| crystal | space group | system | functional | result |
|---|---|---|---|---|
| monoclinic ordered PtSi0.25Ge0.75 | Pm, #6 | +1% isotropic strain within the (100) plane | MACE-MPA-0 (machine-learned potential) | average volume per atom 16.5 Å³/atom |
| orthorhombic ZnSb | Pbca | - | r²SCAN | root mean square displacement (RMSD) of Zn along the crystallographic a axis at 298 K 0.132 Å; root mean square displacement (RMSD) of Zn along the crystallographic b axis at 298 K 0.118 Å; √⟨u_c²⟩ of Zn at 298 K 0.121 Å; root mean square displacement (RMSD) of Sb along the crystallographic a axis at 298 K 0.094 Å; root mean square displacement (RMSD) of Sb along the crystallographic b axis at 298 K 0.099 Å; √⟨u_c²⟩ of Sb at 298 K 0.102 Å |
| cubic CaO12Sr4Ta3 | Im-3m, #229 | - | r²SCAN | absorption cross section per unit volume of a small sphere in water from 400 to 700 nm 1.4 μm²/μm³; absorption cross section per unit volume of a small sphere in water from 700 to 1350 nm 3.8 μm²/μm³ |
| monoclinic Hf2In2O7 | C2/m, #12 | - | r²SCAN+rVV10 | electron effective mass 0.45 m_0 |
| rhombohedral B6Ba7GaO18 | R-3, #148 | - | r²SCAN | ρλ product along the least favorable axis 243 ×10⁻¹⁶ Ω m²; degree of transport spin polarisation -100 % |
| tetragonal AlNb14W | P4/mmm, #123 | - | r²SCAN | avg. Im ε_inter for λ from 800 to 2500 nm 59 |
| CaSn2N2 | R-3m | - | r²SCAN+rVV10 and r²SCAN | average ħω_LO 60 meV |
| orthorhombic LaN2Ti | Pmmn, #59 | - | r²SCAN | imaginary part of the dielectric constant due to interband transitions at 0.5 eV 28; imaginary part of the dielectric constant due to interband transitions at 0.75 eV 15; imaginary part of the dielectric constant due to interband transitions at 1 eV 12; imaginary part of the dielectric constant due to interband transitions at 1.25 eV 12; imaginary part of the dielectric constant due to interband transitions at 1.5 eV 10; imaginary part of the dielectric constant due to interband transitions at 2 eV 5.2 |